Computed values

CoPtCuAl5 [P4mm]; MACE-MPA-0 (machine-learned potential); volume of the conventional unit cell: 112.0 Å³; number of atoms in the cell: 8
CdBiSb [P1]; r2SCAN+rVV10; volume of the conventional unit cell (Z = 2): 166.9 Å³
Li2CdGeS2Te2 [Fmm2]; HSE06; volume of the conventional unit cell (32 atoms): 825.4 Å³
Rb<sub>2</sub>TeS<sub>4</sub> [C2/m]; r2SCANh; volume of the conventional unit cell (Z = 2): 418.0 Å³
Mg<sub>4</sub>IrCuIn<sub>2</sub> [P-6m2]; MACE-MPA-0 (machine-learned potential); volume of the conventional unit cell (Z = 1): 158.7 Å³
La<sub>2</sub>NbAg [P2/c]; r2SCAN; volume of the conventional unit cell: 1367 Å³; number of formula units Z: 12; volume per atom: 28.48 Å³
NiAu<sub>3</sub> [P4/mmm]; HSE12s; volume of the conventional unit cell (Z = 1): 62.87 Å³; volume per atom: 15.72 Å³
BaLu<sub>2</sub>Te<sub>4</sub> [Pnma]; r2SCAN+rVV10; volume of the conventional unit cell (28 atoms): 949.2 Å³; volume per atom: 33.90 Å³
Li<sub>2</sub>BeSiO<sub>4</sub> [I-4]; r2SCAN; volume of the conventional unit cell: 140.2 Å³; number of atoms in the cell: 16
Nb<sub>3</sub>Co<sub>3</sub>C [Fd-3m]; r2SCAN; volume of the conventional unit cell: 1472 Å³; number of atoms in the cell: 112
TiNbCN [Cm]; PET-MAD-S 1.6 (machine-learned potential); volume of the conventional unit cell (Z = 6): 251.8 Å³
Sc<sub>2</sub>YAlO<sub>6</sub> [P-6m2]; SCAN; volume of the conventional unit cell: 122.5 Å³; number of atoms in the cell: 10
Ra<sub>2</sub>LaBiO<sub>6</sub> [R3]; r2SCAN; volume of the conventional unit cell (hexagonal axes): 563.1 Å³; number of formula units Z: 3
Rh<sub>2</sub>PdIn<sub>4</sub> [I4/mmm]; r2SCAN; volume of the conventional unit cell: 262.4 Å³; number of atoms in the cell: 14
Ca2IrGaN [P4/mmm]; r2SCAN; volume of the conventional unit cell: 95.26 Å³; number of atoms in the cell: 5
AmCmV<sub>2</sub>O<sub>8</sub> [I-4m2]; r2SCAN; volume of the conventional unit cell: 342.2 Å³; number of atoms in the cell: 24; volume per atom: 14.26 Å³